DFT results

## Au2 Ca4 N1 in I4/mmm
r²SCAN results
ρ × λ (worst axis): 44.1 ×10⁻¹⁶ Ω m²

## In1 Ni3 Pt4 in Pmma
r²SCAN results
ρ × λ (worst axis): 16.6 ×10⁻¹⁶ Ω m²
transport spin polarization P_t: 70 %

## Al1 Ga1 Ni1 in Pnma
r²SCAN results
ρ × λ (worst axis): 15.9 ×10⁻¹⁶ Ω m²

## Cl6 N1 Y4 in Pbam
r2SCAN+rVV10 results
ρ × λ (worst axis): 443 ×10⁻¹⁶ Ω m²
transport spin polarization P_t: 18 %